monoclinic TaNbPt2Au8 (C2/m, No. 12); PBEsol; cell volume V: 399.8 Å³; number of formula units Z: 2; volume per atom: 16.66 Å³
CsCoGa4Sb2 (P4/mmm); r2SCAN; unit cell volume: 194.0 Å³; number of formula units Z: 1
orthorhombic NaLi4CuN2 (Imm2, No. 44); r2SCAN; cell volume V: 184.6 Å³; number of atoms in the cell: 16
monoclinic Zr6C3N (C2, No. 5); PBEsol; unit-cell volume (20 atoms): 301.4 Å³
Sn3Ge7Si2 (Cm); rev-vdW-DF2; unit cell volume: 630.3 Å³; number of atoms in the cell: 24
B20 nickel monosilicide; PBEsol; unit cell volume (8 atoms): 89.27 Å³; volume per atom: 11.16 Å³
wurtzite GaSb (P63mc); LDA; unit-cell volume: 111.0 Å³; number of atoms in the cell: 4
monoclinic BiRhS (P2_1/c, No. 14); r2SCAN; volume of the conventional unit cell: 252.5 Å³; number of formula units Z: 4